First-principles data

| Compound | Symmetry | Case | Method | Average phonon linewidth-to-frequency ratio at room temperature from the Boltzmann transport equation with r2SCAN [%] |
|---|---|---|---|---|
| BeHg4Se5 | I-4 | - | Boltzmann equation in r²SCAN+rVV10 | 11.97 |
| Ca2MgC3O9 | C2 | temperature: 300 | Boltzmann equation in r²SCAN | 8.10 |
| MgAgLuTe3 | R3m | - | Boltzmann equation in r²SCAN | 11.13 |